First-principles data

ZnMo (space group I4/mmm) was studied in r²SCAN, where its unscreened plasma energy of free electrons equals 4.06 eV, its least unscreened plasma energy over polarisations equals 2.87 eV, its lowest plasmon equals 18.10 eV, its sunlight absorbed by an opaque piece equals 42 %, its daylight through a 10 nm film equals 17 % and its width of hyperbolic range equals 0.00 eV.